First-principles data

Within r2SCAN, Ti5Co2ZnC5 in P4/mmm is found to have a cell volume per atom of 10.7 Å3/atom.